RbAu5 (P6/mmm, No. 191); PBE; cell volume V 136.3 Å³; number of atoms in the cell 6
chalcopyrite zinc silicon arsenide (I-42d, No. 122); HSE06; cell volume V (16 atoms) 345.4 Å³
Pd8TeS (P-4, No. 81); r2SCAN; cell volume V 160.3 Å³; number of formula units Z 1
NaLuO2 (P63/mmc); r2SCAN; cell volume V 105.8 Å³; number of formula units Z 2